DFT results

| Formula | Space group | Method | Result |
|---|---|---|---|
| La₄AmN₅ | I4, No. 79 | r²SCAN | density of states at the Fermi energy 0.092 per eV per atom |
| Rb2KHg3Sb2 | R-3m | r²SCAN | E_f -0.20 eV/atom |